According to r²SCAN, Sc3Zr2 (R-3m) has a cell volume (hexagonal axes, 15 atoms) of 361.6 Å³.
According to PET-OMat-S (machine-learned potential), NbCo3Al2 (P4/mmm) has a cell volume V of 74.79 Å³ and a number of atoms in the cell of 6.
According to N12, zinc-blende gallium(III) antimonide has a unit cell volume (8 atoms) of 228.9 Å³ and a volume per atom of 28.61 Å³.
According to HSE06+D3, Mg3CdSe4 (Pmn21) has a unit cell volume of 413.0 Å³ and a number of atoms in the cell of 16.